Calculated properties

formula & symmetry & functional & remark & result \\
\hline
Co7Ge & Im-3m & r²SCAN & - & total magnetic moment per formula unit 12.90 μB \\
Ag2B3AsS8 & P-4 & r²SCAN & - & total magnetic moment 0.00 μB/formula unit \\
LiRb4Cl5 & #83 & r2SCAN+rVV10 & - & net magnetic moment per formula unit 0.00 μB \\
Pt3GdGe & #99 & HSE & other calculations of this phase find no net moment & net magnetic moment per formula unit 7.20 μB \\
Cs2Zr(BO3)2 & R-3m & r²SCAN & - & net moment 0.00 μB/formula unit \\
Ga8As7N & #216 & r²SCAN & - & net moment 0.00 μB/formula unit \\
Zr2NaNS2 & #164 & r²SCAN & - & total spin moment per formula unit 0.00 μB \\
EuS2 & #71 & SOGGA & another spin order may be lower & net moment per formula unit 6.0 μB \\
Fe3Pt & P4/mmm & WC & - & magnetic moment per formula unit 8.55 μB \\
CsOH·4H2O & #8 & r2SCAN+rVV10 & - & net magnetic moment per formula unit 0.00 μB \\
CeNiAl & P-62m & r²SCAN & - & net moment 0.00 μB/formula unit \\
ZnTlBr4 & #147 & r2SCAN+rVV10 & - & magnetic moment 0.00 μB/formula unit \\
In7MnCd8Cs8F48 & #2 & r²SCAN & the magnetic order is undecided & magnetic moment 4.00 μB/formula unit \\
TiHfN & #164 & r²SCAN & - & total magnetic moment 0.00 μB/formula unit \\
W2TaTi3C6 & #186 & r²SCAN & - & magnetic moment per formula unit 0.00 μB \\
NbULiO6 & #14 & r²SCAN & - & net moment 0.00 μB/formula unit \\
Rh7B2 & #12 & r²SCAN & - & net magnetic moment per formula unit 3.17 μB \\
MnCs2Se2O6 & #166 & PBE+U & - & magnetic moment per formula unit 0.00 μB \\
CaFe2PbO6 & P4/mmm & GGA-PBE & another spin order may be lower & total spin moment per formula unit 7.28 μB \\
CrP2O7 & #2 & r2SCAN+U & - & net magnetic moment 2.0 μB/formula unit \\
Ga2RuOS2 & P21/c & r2SCAN+rVV10 & - & magnetic moment 0.00 μB per formula unit \\
YCF7 & #147 & r2SCAN+rVV10 & - & net magnetic moment per formula unit 0.00 μB \\
CuPt4Fe3 & #123 & r²SCAN & - & magnetic moment per formula unit 11.33 μB \\
PdFeZr4 & #123 & r2SCAN+rVV10 & another spin order may be lower & total spin moment per formula unit 1.22 μB \\
Mn2HSBr & #107 & r2SCAN+rVV10 & - & magnetic moment 0.00 μB per formula unit \\
Ir2CoMn13 & #123 & GGA-PBEsol & doubtful; another spin order may be lower & magnetic moment per formula unit 2.59 μB \\
Ni3PdB2 & Fmm2 & r²SCAN & - & magnetic moment per formula unit 0.00 μB \\
Rh2TiGa & Fm-3m & r²SCAN & - & magnetic moment 0.00 μB per formula unit \\
PdS2O7 & Cmcm & vdW-DF-cx & - & total magnetic moment 0.00 μB per formula unit \\
Y5SiS4 & #87 & r²SCAN & - & total spin moment 0.00 μB/formula unit \\
Ag5MnV & #8 & GGA-PBE & not the ground state & magnetic moment 6.82 μB per formula unit \\
IrRhMn6N & #47 & r²SCAN & the magnetic order is undecided & total spin moment 0.00 μB per formula unit \\